With r²SCAN, we obtain for Y<sub>2</sub>Rh<sub>5</sub>SnB<sub>2</sub> in P4/mbm a resistivity times mean free path along worst axis of 132 ×10⁻¹⁶ Ω m².